First-principles data

Q: What does DFT (r2SCAN) give for Sc2Ti2BiSb (I4mm)?
A: The unit cell volume (12 atoms) is 258.2 Å³.

Task: estimate the DFT (PBEsol) result for WAlS₄ (Cmmm).
Answer: unit cell volume (12 atoms) 223.1 Å³ and volume per atom 18.59 Å³

Task: estimate the DFT (PBE) result for hexagonal zinc telluride (P6₃mc).
Answer: unit cell volume (Z = 2) 119.7 Å³ and volume per atom 29.93 Å³

Task: estimate the DFT (r2SCAN) result for GaB₂P₂Sb (P3m1).
Answer: unit-cell volume 99.99 Å³ and number of atoms in the cell 6

Task: estimate the rev-vdW-DF2 result for ordered Ga₀.₅Al₀.₂₅In₀.₂₅Te₀.₅S₀.₅ (Cm).
Answer: unit-cell volume 437.9 Å³ and number of atoms in the cell 16

Q: What does PET-OMat-S (machine-learned potential) give for Al₂BAs₃ (I4̄m2)?
A: The unit cell volume (12 atoms) is 242.3 Å³.

Q: What does DFT (PBEsol) give for Li₁₂Bi₃Sb (Pm3̄m)?
A: The unit-cell volume (16 atoms) is 288.3 Å³ and the volume per atom is 18.02 Å³.

Task: estimate the PET-OMAD-S (machine-learned potential) result for NaTlSSe (I2₁2₁2₁).
Answer: unit cell volume (Z = 4) 472.2 Å³